Calculated properties

Crystal; Symmetry; Theory; Remark; Magnetic moment [μB/formula unit]
Hf3VO8; #166; r²SCAN; another spin order may be lower; 1.00